SnMgNd2O6 (No. 14) by r²SCAN → cell volume (Z = 2) 253.0 Å³
SiIn (No. 225) by PBE → cell volume (8 atoms) 179.4 Å³
Al4PtCu3Te8 (No. 81) by r2SCAN+rVV10 → cell volume 435.2 Å³, number of atoms in the cell 16
SnCu4As10 (No. 160) by PBEsol → cell volume (hexagonal axes) 952.2 Å³, number of formula units Z 3
AlGeSb (No. 164) by r2SCAN+rVV10 → cell volume 164.8 Å³, number of atoms in the cell 6
CuMnP4 (No. 10) by r²SCAN → cell volume (Z = 1) 82.51 Å³, volume per atom 13.75 Å³
Zn2Cd3Te4Se (No. 8) by HSE06 → cell volume (20 atoms) 626.4 Å³
Hg4ZnSSeTe3 (No. 8) by HISS → cell volume 599.5 Å³, number of formula units Z 2
GdPtBi (F-43m) by r²SCAN → cell volume 306.7 Å³, number of atoms in the cell 12
PtNa2Br6 (No. 148) by r2SCAN+D3(BJ) → cell volume (hexagonal axes, Z = 3) 744.3 Å³
Al7Au3Lu (No. 167) by r²SCAN → cell volume (hexagonal axes, Z = 6) 1163 Å³
Cr2Cu5Ga3 (P21/m) by r²SCAN → cell volume 512.0 Å³, number of formula units Z 4
Hf5ZrC5N (No. 8) by PBEsol → cell volume 293.6 Å³, number of atoms in the cell 24, volume per atom 12.23 Å³
MgBeSi2As4 (I-4) by r²SCAN → cell volume (16 atoms) 338.6 Å³
SnZn2GeAs4 (No. 39) by r²SCAN → cell volume (32 atoms) 769.4 Å³, volume per atom 24.04 Å³
FeCa2O3 (No. 164) by N12 → cell volume 71.18 Å³, number of atoms in the cell 6
Mg2C3 (Pnnm) by LDA → cell volume (10 atoms) 121.0 Å³, volume per atom 12.10 Å³
ZnCd4Te5 (No. 82) by r2SCAN+rVV10 → cell volume 663.4 Å³, number of formula units Z 2, volume per atom 33.17 Å³
HfSiC2 (No. 186) by PET-OMat-S (machine-learned potential) → cell volume 106.8 Å³, number of atoms in the cell 8
RuLaCa2O6 (No. 4) by r²SCAN → cell volume (Z = 2) 264.8 Å³
spinel Sn3N4 (Fd-3m) by SCAN → cell volume (56 atoms) 738.1 Å³, volume per atom 13.18 Å³
NaGe6 (No. 63) by HSE06 → cell volume (28 atoms) 626.0 Å³
RhRuMo3Nb3 (No. 25) by HSEsol → cell volume (Z = 1) 124.4 Å³
AgNbO3 (Fd-3m) by PBE → cell volume 1163 Å³, number of atoms in the cell 80
PdUSb2 (No. 129) by LDA (remark: not the ground state) → cell volume (8 atoms) 170.8 Å³
Al8P7As (No. 42) by r²SCAN → cell volume 1329 Å³, number of formula units Z 4
In2TlHg3Y3Mg3 (No. 44) by PBEsol → cell volume (24 atoms) 552.9 Å³, volume per atom 23.04 Å³
I2Cl (No. 1) by rVV10 → cell volume (Z = 2) 229.1 Å³
AgPd3Fe (No. 63) by EAM (force field) → cell volume 291.6 Å³, number of atoms in the cell 20, volume per atom 14.58 Å³
Zn6Pd3Ti2Zr (No. 44) by SevenNet-0 (machine-learned potential) → cell volume (24 atoms) 372.3 Å³
2H delafossite AlCuO2 by r²SCAN → cell volume 79.17 Å³, number of atoms in the cell 8
CaO2 (No. 63) by OFR2 → cell volume (12 atoms) 164.2 Å³, volume per atom 13.68 Å³